Ruddlesden-Popper strontium orthotitanate (#139), Hᵢ, growth conditions giving the lowest defect formation energy / r²SCAN with HSE06 band edges (remark: further charges may be stable) / formation energy with Fermi level in mid gap: 0.11 eV
SrCa2V2O8 (R-3) / r²SCAN + spin-orbit coupling / valence spin splitting: 0.00 meV / valence spin splitting coefficient α: 0.00 eV Å / conduction spin splitting: 0.00 meV / conduction spin splitting coefficient α: 0.00 eV Å